Calculated properties

Formula	Space group	Functional	Result
Ca6SnGeO2	Pmma	DFT (PBEsol)	unit-cell volume 423.9 Å³; number of formula units Z 2
C2GeSi2	R-3m	PET-OMAD-S (machine-learned potential)	unit-cell volume (hexagonal axes, Z = 6) 397.9 Å³